## KTl2MoF6 (Fm-3m, No. 225)
r²SCAN results
volumetric mass density: 5.92 g/cc
formation energy with respect to competing phases: 5 meV atom⁻¹
atomization energy per atom: 4.03 eV per atom
measured: density = 6 g/cm³ (elpasolite, powder)

## RbTaCl6 (C2/c)
r2SCAN+rVV10 results
volumetric mass density: 3.73 g/cc
formation energy with respect to competing phases: -82 meV atom⁻¹
atomization energy per atom: 4.02 eV per atom

## MnFeSc2O6 (Pc, No. 7)
r²SCAN results
volumetric mass density: 4.55 g/cc
atomization energy per atom: 6.12 eV per atom

## KCu3S3 (P4/nmm, No. 129)
r²SCAN results
volumetric mass density: 4.12 g/cc
formation energy with respect to competing phases: 55 meV atom⁻¹
atomization energy per atom: 3.59 eV per atom
Fermi-level density of states: 0.69 per eV per atom

## SrCoH3 (Pm-3m, No. 221)
r²SCAN results
volumetric mass density: 4.94 g/cc
formation energy with respect to competing phases: 47 meV atom⁻¹
atomization energy per atom: 3.17 eV per atom

## ordered Hf0.75Zr0.25NiSn (P-43m, No. 215)
GGA-PBEsol results
volumetric mass density: 10.05 g/cc
mean distance to the closest neighbouring atom: 2.613 Å
unit-cell parameter a: 6.043 Å
average bond length from Hf to its 4 closest atoms: 2.613 Å
average bond length from Zr to its 4 closest atoms: 2.627 Å

## Cs3CrF5 (P4/mmm, No. 123)
r2SCAN+U results
volumetric mass density: 4.67 g/cc

## Ca4Cu3H12 (Im-3m, No. 229)
GGA-PBEsol results
volumetric mass density: 3.41 g/cc
Fermi-level density of states: 0.14 per eV per atom

## BiCdO2I (Amm2)
r2SCAN+rVV10 results
volumetric mass density: 7.43 g/cc
formation energy with respect to competing phases: 10 meV atom⁻¹
atomization energy per atom: 3.39 eV per atom

## (POBr3)(Br2)3 (P63, No. 173)
r2SCAN+D4 results
volumetric mass density: 3.42 g/cc

## BaNb4O10 (Pmm2, No. 25)
r²SCAN results
volumetric mass density: 5.53 g/cc
atomization energy per atom: 6.67 eV per atom
Fermi-level density of states: 0.047 per eV per atom

## K3BP2 (C2/c, No. 15)
r2SCAN+rVV10 results
volumetric mass density: 1.85 g/cc
atomization energy per atom: 3.18 eV per atom
measured: K3BP2 (monoclinic): density = 1.802 g/cm³ (single crystal, X-ray density)

## Sr2Ge (Fm-3m, No. 225)
r2SCAN+rVV10 results
volumetric mass density: 3.73 g/cc
formation energy with respect to competing phases: 21 meV atom⁻¹
atomization energy per atom: 3.29 eV per atom

## CrWO4 (C2/m, No. 12)
r²SCAN results
volumetric mass density: 7.95 g/cc
formation energy with respect to competing phases: -24 meV atom⁻¹
atomization energy per atom: 6.15 eV per atom

## ScThN2 (R-3m, No. 166)
r²SCAN results
volumetric mass density: 8.80 g/cc
formation energy with respect to competing phases: 155 meV atom⁻¹
atomization energy per atom: 6.68 eV per atom
Fermi-level density of states: 0.27 per eV per atom

## Tl3VS4 (I-43m, No. 217)
r2SCAN+rVV10 results
volumetric mass density: 6.23 g/cc
formation energy with respect to competing phases: -82 meV atom⁻¹
atomization energy per atom: 3.76 eV per atom
measured: density = 6.22 g/cm³ (cubic, single crystal, 298 K)